Simulation summary

Crystal, Symmetry, Method, Result
cubic RhScLiP, #216, PBEsol, volume of the conventional unit cell 215.4 Å³; number of atoms in the cell 16
monoclinic Tl2Rb3KI6, #5, SOGGA, volume of the conventional unit cell 1069 Å³; number of atoms in the cell 24
CaCu4Sb2, R-3m, MACE-MPA-0 (machine-learned potential), "volume of the conventional unit cell (hexagonal axes, Z = 3) 393.0 Å³"
cubic InCd3, #221, LDA, volume of the conventional unit cell 84.36 Å³; number of formula units Z 1
BiCoS3, Pnma, r2SCAN+rVV10, volume of the conventional unit cell (20 atoms) 374.0 Å³; volume per atom 18.70 Å³
monoclinic W3TeSe5, #8, r2SCAN+rVV10, volume of the conventional unit cell 390.1 Å³; number of atoms in the cell 18; volume per atom 21.67 Å³
monoclinic Sn4SSe3, #6, LDA, volume of the conventional unit cell 196.8 Å³; number of formula units Z 1; volume per atom 24.60 Å³
monoclinic Ga3Al2N3As2, #5, SevenNet-0 (machine-learned potential), volume of the conventional unit cell (Z = 2) 310.0 Å³
cubic SnCa6O8, #225, HSE06, volume of the conventional unit cell 864.0 Å³; number of formula units Z 4
GeO2, C2/m, r2SCAN, volume of the conventional unit cell 175.8 Å³; number of formula units Z 6
La2InSn3Al4, Amm2, MACE-MPA-0 (machine-learned potential), volume of the conventional unit cell (Z = 2) 530.2 Å³
monoclinic Ti2TlCsO5, #8, r2SCAN, volume of the conventional unit cell (18 atoms) 313.2 Å³